Computed values

Sr2ZrIrO6 (#14) | DFT-r2SCAN | g(E_F): 0.36 per eV per atom
interface between Rh3Ti and a-ZrO2 | DFT-r2SCAN (remark: a learned potential made the glass; this method failed a lab check: effective work function on HfO₂) | effective work function of the metal on the dielectric: 4.520 eV
BaCuBi2 (#63) | r2SCAN+rVV10 | ε_2 at 3 eV excluding the intraband (Drude) term: 12 | ε_2 at 5 eV excluding the intraband (Drude) term: 7.7
ferroelectric LiTaO3 (R3c), Li vacancy, in the growth that favours it most | r2SCAN with HSE06 band edges (remark: further charges may be stable) | E_form at the VBM (q = 0): 2.11 eV | E_form at the VBM (q = -1): 3.07 eV